Simulation summary

[HSE06+D3(BJ)] HfSSe [#12], at 6 GPa: computed bandgap energy = 0.74 eV
[r2SCAN+rVV10] W3SnSe4Te4 [#25]: computed bandgap energy = 0.00 eV
[M08-SO] CsFeO6I [#149], at 5 GPa: computed bandgap energy = 6.03 eV
[HSE06] HfTa2Ru3 [#123], cell parameters taken from HfZr2Ru3: computed bandgap energy = 0.00 eV